Computed values

r2SCAN+rVV10 run on ThSrSb in P4/nmm, tetragonal finished: unit cell volume (6 atoms) = 205.2 Å³
r2SCAN-L run on PdSbAs in Pmn21, orthorhombic finished: unit cell volume = 130.1 Å³, number of formula units Z = 2
MS-B86bl run on Co7Fe in Fm-3m, cubic finished: unit cell volume = 351.5 Å³, number of formula units Z = 4
LDA run on ZnFe3 in Pm-3m, cubic finished: unit cell volume (Z = 1) = 43.45 Å³
PET-OMat-S+D3(BJ) (machine-learned potential) run on C8H6Se2 in P21/c, monoclinic finished: unit cell volume (32 atoms) = 380.8 Å³
r²SCAN run on Ba2N2F in C2/c, monoclinic finished: unit cell volume = 396.3 Å³, number of formula units Z = 4, volume per atom = 19.82 Å³
OFR2 run on IrSiGe in Pmn21, orthorhombic finished: unit cell volume (6 atoms) = 97.32 Å³
HSE06 run on ScPt6Ga in P4/mmm finished: unit cell volume = 122.0 Å³, number of formula units Z = 1
MACE-MPA-0 (machine-learned potential) run on SrAgSb in P-6m2 finished: unit cell volume = 89.22 Å³, number of formula units Z = 1
r2SCAN+rVV10 run on MoVNF5 in Pc, monoclinic finished: unit cell volume (16 atoms) = 205.9 Å³
PBEsol run on Mn4Co4BiSb3 in P-43m finished: unit cell volume = 192.0 Å³, number of atoms in the cell = 12
PET-MAD-S 1.6+D3(BJ) (machine-learned potential) run on ZnSF in C2, monoclinic finished: unit cell volume (Z = 4) = 227.8 Å³, volume per atom = 18.98 Å³